{"compound": "SrGe2Se3", "space_group": "Immm", "method": "GGA-PBEsol", "average volume per atom [Å3/atom]": 24.6}
{"compound": "Tl3Sb2AsTe6", "space_group": "C2/m", "method": "r2SCAN+rVV10", "hole effective mass at 2° from the normal to the ab plane [m₀]": 0.19, "hole effective mass perpendicular to that direction [m₀]": 0.16}
{"compound": "Zn8Ru3Y3", "space_group": "Immm", "method": "r²SCAN", "Y-4d N(EF) per eV per Y atom": 0.72, "Ru-4d N(EF) per eV per Ru atom": 0.81, "Zn-3d N(EF) per eV per Zn atom": 0.012}
{"compound": "AlAu3Y", "space_group": "P21/m", "method": "r²SCAN", "Re εr at 633 nm wavelength": -9.2, "imaginary dielectric function ε2(633 nm)": 20}